DFT results

We ran r2SCAN meta-GGA on Bi3 Gd1 O16 V4 in No. 21 and found that its magnetisation μ0M is 0.24 T.